DFT results

## Pa₂Ir₂Sn (P4/mbm)
r²SCAN results
crystallographic density Dx: 15.01 g cm⁻³
decomposition energy ΔEd (compound minus competing phases): -83 meV per atom
energy of cohesion: 6.97 eV/atom
density of states at the Fermi level: 0.62 per eV per atom